We ran r2SCAN+rVV10 on Y5Ge2Bi2 (space group Cmce) and found that its plasma frequency is 1.76 eV, its RMS Fermi velocity is 2.22 ×10⁵ m/s, its ρ$_{0}$ × λ is 37.7 ×10⁻¹⁶ Ω m², its smallest intraband plasma frequency is 1.27 eV, its max. plasma freq. is 1.98 eV and its ρλ product along the best axis is 30.6 ×10⁻¹⁶ Ω m².
When La$_{3}$Pt$_{2}$B$_{2}$N$_{3}$ (space group I4/mmm, tetragonal) is calculated with r2SCAN meta-GGA, the plasma frequency is 3.67 eV, the RMS Fermi velocity is 6.04 ×10⁵ m/s, the ρ$_{0}$ × λ is 22.5 ×10⁻¹⁶ Ω m², the smallest intraband plasma frequency is 2.81 eV, the max. plasma freq. is 4.03 eV and the ρλ product along the best axis is 18.1 ×10⁻¹⁶ Ω m².